Simulation summary

crystal & space group & theory & result & experimental value \\
\hline
CaLa2IrO6 & P21/c & r2SCAN & shear modulus 52.6 GPa; Young's modulus 142 GPa; Poisson ratio 0.35; density 7.32 g/cm³; hydrostatic bulk modulus 154 GPa; universal anisotropy index 0.94 & - \\
YGeSi & Cmcm & r2SCAN & shear modulus 53.6 GPa; Young's modulus 132 GPa; Poisson ratio 0.23; density 5.02 g/cm³; hydrostatic bulk modulus 81.0 GPa; universal anisotropy index 0.68 & - \\
BaS₄O₁₃ & C2/c & r2SCAN & shear modulus 12 GPa; Young's modulus 31 GPa & - \\
H₃O₇UV & P2₁/c & r2SCAN+rVV10 & shear modulus 24 GPa; Young's modulus 60 GPa & - \\
Ag₂ScY & Fm3̄m & r2SCAN & shear modulus 26.9 GPa; Young's modulus 72.4 GPa; Poisson ratio 0.35; density 6.62 g/cm³; hydrostatic bulk modulus 79.3 GPa; universal anisotropy index 0.08 & - \\
Zr3IrAu2Al3 & P-62m & r2SCAN & shear modulus 74.2 GPa; Young's modulus 192 GPa; Poisson ratio 0.29; density 9.57 g/cm³; hydrostatic bulk modulus 153 GPa; universal anisotropy index 0.34 & - \\
Zn₂Au₂Mg₃ & Cmmm & r2SCAN & shear modulus 33.3 GPa; Young's modulus 87.9 GPa; Poisson ratio 0.32; density 8.28 g/cm³; hydrostatic bulk modulus 79.3 GPa; universal anisotropy index 0.71 & - \\
Tl₂CuC₂O₆ & P2₁/c & r2SCAN & shear modulus 15.6 GPa; Young's modulus 39.2 GPa; Poisson ratio 0.26; density 6.21 g/cm³; hydrostatic bulk modulus 26.6 GPa; universal anisotropy index 0.50 & density = 6.21 g/cm³ (single crystal) \\
Mo₅W₃ & Cmmm & r2SCAN & shear modulus 141 GPa; Young's modulus 363 GPa; Poisson ratio 0.29; density 13.6 g/cm³; hydrostatic bulk modulus 290 GPa; universal anisotropy index 0.14 & - \\
KNaSbAsF10 & P1 & r2SCAN+rVV10 & shear modulus 8 GPa; Young's modulus 19 GPa & - \\
Ni₅Ca₂B₄ & C2/m & r2SCAN & shear modulus 70.8 GPa; Young's modulus 181 GPa; Poisson ratio 0.28; density 5.28 g/cm³; hydrostatic bulk modulus 138 GPa; universal anisotropy index 0.84 & - \\
MgMn₂B₂O₆ & R3 & r2SCAN+U & shear modulus 57.4 GPa; Young's modulus 151 GPa; Poisson ratio 0.31; density 3.80 g/cm³; hydrostatic bulk modulus 128 GPa; universal anisotropy index 2.1 & - \\